Simulation summary

1. Lu3CuAg2O6 (C2/m): DFT (PBEsol) unit-cell volume 360.3 Å³, number of formula units Z 2, volume per atom 15.01 Å³
2. Ba2Cu4Zn5 (C2/m): SevenNet-l3i5 (machine-learned potential) unit-cell volume (22 atoms) 465.7 Å³, volume per atom 21.17 Å³
3. Ti3Mo5 (#115): r²SCAN+SOC unit-cell volume 125.7 Å³, number of formula units Z 1
4. Sr2CaMgO4 (#65): r2SCAN meta-GGA unit-cell volume (Z = 2) 236.1 Å³
5. Ac4SeS5 (#71): r²SCAN+rVV10 unit-cell volume 636.0 Å³, number of formula units Z 2, volume per atom 31.80 Å³
6. Tl2Mg11Cd4Te16 (#8): r2SCAN meta-GGA unit-cell volume (66 atoms) 2273 Å³
7. SmRh3C (#221): r2SCAN meta-GGA unit-cell volume (Z = 1) 73.00 Å³, volume per atom 14.60 Å³
8. Sr3Al2Ge4 (#12): r2SCAN meta-GGA unit-cell volume (Z = 2) 442.3 Å³
9. Sr2Lu2Cu2Se3S3 (#8): HSE03 unit-cell volume 544.4 Å³, number of formula units Z 2
10. ZrAg5Sb (#123): AM05 unit-cell volume (Z = 1) 139.5 Å³
11. Li4BeH6 (#9): r2SCAN meta-GGA unit-cell volume (44 atoms) 397.3 Å³, volume per atom 9.030 Å³
12. YAlCO (#166): DFT (PBEsol) unit-cell volume (hexagonal axes, 24 atoms) 316.3 Å³
13. YPd5Ga (#123): r²SCAN+rVV10 unit-cell volume (Z = 1) 116.3 Å³
14. KB3O5 (#14): r²SCAN0 unit-cell volume (108 atoms) 1286 Å³
15. Ti3NbIr2 (#65): r2SCAN meta-GGA unit-cell volume (Z = 2) 184.3 Å³
16. UCr2Al20 (Fd-3m): r2SCAN meta-GGA unit-cell volume 2937 Å³, number of atoms in the cell 184
17. Nb5O7 (#123): r2SCAN meta-GGA unit-cell volume (Z = 1) 146.4 Å³
18. TlOCl (#166): rev-vdW-DF2 unit-cell volume (hexagonal axes) 347.8 Å³, number of formula units Z 6, volume per atom 19.32 Å³
19. WPt2Cu (#47): HSE06 hybrid DFT unit-cell volume 57.52 Å³, number of formula units Z 1
20. BaCo3N2 (#164): DFT (PBEsol) unit-cell volume (6 atoms) 95.94 Å³, volume per atom 15.99 Å³
21. B4 ZnO: r2SCAN meta-GGA unit-cell volume (4 atoms) 47.07 Å³
22. NbNiSn (F-43m): TM unit-cell volume 210.1 Å³, number of atoms in the cell 12
23. ordered NaBr0.75Cl0.25 (#221): DFT (PBEsol) unit-cell volume (8 atoms) 201.5 Å³
24. Li2HgSnSe4 (#31): r²SCAN+rVV10 unit-cell volume 414.4 Å³, number of atoms in the cell 16